Compound & Symmetry & Theory & Remark & Result \\
\hline
triclinic Pr$_2$MoTe$_4$O$_{14}$ & P-1 & r²SCAN & 4f levels left out & formation energy relative to the convex hull 0.0 meV/atom; calculated density 5.38 g cm⁻³; ΔH$_f$ (incl. SOC) -1.976 eV/atom \\
monoclinic CaSi$_7$N$_{10}$ & Pc & r²SCAN & - & formation energy relative to the convex hull 54 meV/atom; cohesive energy (E$_{coh}$) 5.87 eV/atom; calculated density 2.94 g cm⁻³ \\
trigonal Rb$_2$GdTmS$_4$ & P-3m1 & r²SCAN+rVV10 & 4f levels left out & formation energy relative to the convex hull 3 meV/atom; calculated density 4.85 g cm⁻³; total magnetic moment without the Tm 4f contribution 0.00 μB per formula unit \\
monoclinic RbZrCl$_5$ & C2/c & r²SCAN+rVV10 & - & formation energy relative to the convex hull 73 meV/atom; cohesive energy (E$_{coh}$) 4.12 eV/atom; calculated density 2.91 g cm⁻³ \\
monoclinic Cu$_2$CdSnSe$_3$S & Cm & r²SCAN & - & formation energy relative to the convex hull 13 meV/atom; cohesive energy (E$_{coh}$) 3.30 eV/atom; calculated density 5.50 g cm⁻³; ΔH$_f$ (incl. SOC) -0.466 eV/atom \\
monoclinic Na$_2$YMoF$_8$ & P2/m & r²SCAN+U & - & formation energy relative to the convex hull 60 meV/atom; calculated density 4.11 g cm⁻³ \\
tetragonal KHgAsO$_4$ & I-4 & r²SCAN & - & formation energy relative to the convex hull 40 meV/atom; cohesive energy (E$_{coh}$) 3.50 eV/atom; calculated density 4.61 g cm⁻³; ΔH$_f$ (incl. SOC) -1.278 eV/atom \\
monoclinic CuPd$_2$O$_5$ & C2/c & r²SCAN & - & formation energy relative to the convex hull 81 meV/atom; cohesive energy (E$_{coh}$) 3.75 eV/atom; calculated density 6.93 g cm⁻³ \\
orthorhombic Sr$_4$N$_2$Cl$_5$ & Immm & r²SCAN+rVV10 & - & formation energy relative to the convex hull 33 meV/atom; cohesive energy (E$_{coh}$) 4.41 eV/atom; calculated density 3.45 g cm⁻³ \\
tetragonal Rb$_2$NaHoCl$_6$ & I4/m & r²SCAN+rVV10 & 4f levels left out & formation energy relative to the convex hull 0.0 meV/atom; calculated density 3.32 g cm⁻³ \\
monoclinic CaZrV$_2$O$_7$ & C2 & r²SCAN+U & - & formation energy relative to the convex hull 92 meV/atom; calculated density 3.79 g cm⁻³ \\
cubic SrCaAuBi & F-43m & r²SCAN+rVV10 & - & formation energy relative to the convex hull 54 meV/atom; cohesive energy (E$_{coh}$) 3.56 eV/atom; calculated density 7.68 g cm⁻³; ΔH$_f$ (incl. SOC) -0.909 eV/atom \\
trigonal RbKReBr$_6$ & P-31c & r²SCAN+rVV10 & - & formation energy relative to the convex hull 98 meV/atom; cohesive energy (E$_{coh}$) 3.17 eV/atom; calculated density 4.14 g cm⁻³; ΔH$_f$ (incl. SOC) -1.092 eV/atom \\
Rb2CeCl8 & C2/m & r²SCAN+rVV10 & - & formation energy relative to the convex hull 50 meV/atom; cohesive energy (E$_{coh}$) 3.43 eV/atom; calculated density 2.78 g cm⁻³ \\
NaCuInCl6 & C2 & r²SCAN+rVV10 & - & formation energy relative to the convex hull 19 meV/atom; cohesive energy (E$_{coh}$) 3.13 eV/atom; calculated density 3.25 g cm⁻³ \\
triclinic C$_{22}$H$_{24}$Cl$_2$Cu$_2$F$_2$N$_4$O$_{12}$ & P-1 & r²SCAN+rVV10 & - & formation energy relative to the convex hull 488 meV/atom; cohesive energy (E$_{coh}$) 4.53 eV/atom; calculated density 2.04 g cm⁻³ \\